Calculated properties

When FeRhAu2 (space group P4mm) is calculated with DFT (r2SCAN), the enthalpy of formation is -0.02 eV atom⁻¹.
When Y6RhSe3S2 (space group C2/m) is calculated with DFT (r2SCAN), the enthalpy of formation is -1.92 eV atom⁻¹.
When PuNiAsN (space group P4/nmm) is calculated with DFT (r2SCAN), the enthalpy of formation is -1.02 eV atom⁻¹.
When Sc2MoO6 (space group C2/c) is calculated with DFT (r2SCAN), the enthalpy of formation is -3.09 eV atom⁻¹.